| Compound | Space group | Case | Theory | Remark | Result |
|---|---|---|---|---|---|
| NiPSe3 | R-3, No. 148 | atomically thin sheet, 2-layer | PBEsol+DMFT | not the ground state | largest lasting moment of a d shell in the paramagnet 1.802 μB; largest instantaneous moment of a d shell 1.868 μB |
| Ir2PtNi | I-4m2, No. 119 | - | PBEsol+DMFT | - | largest lasting moment of a d shell in the paramagnet 0.205 μB; largest instantaneous moment of a d shell 1.057 μB; mass enhancement of the quasiparticles 1.284 |
| BaAg2MnS4 | I222, No. 23 | sheared by +2.25% between the [001] and [100] axes | PBEsol+DMFT | - | largest lasting moment of a d shell in the paramagnet 3.314 μB; largest instantaneous moment of a d shell 3.539 μB |
| NbRu2Zn | Immm, No. 71 | - | PBEsol+DMFT | - | largest lasting moment of a d shell in the paramagnet 0.111 μB; largest instantaneous moment of a d shell 1.678 μB; mass enhancement of the quasiparticles 1.156 |